Computed values

DFT (r2SCAN) gives indium(III) antimonide in P6_3/mmc a conventional cell volume of 114.3 Å³ and a number of atoms in the cell of 4.

PBE+D3(BJ) gives Al3GaSb4 in P-43m a unit-cell volume of 232.7 Å³ and a number of atoms in the cell of 8.

DFT (r2SCAN) gives CoPt2W in Cmmm a volume of the conventional unit cell (Z = 2) of 115.4 Å³ and a volume per atom of 14.42 Å³.

hybrid DFT (HSE06) predicts that V5O6 in Cm has a volume of the unit cell (66 atoms) of 675.8 Å³ and a volume per atom of 10.24 Å³.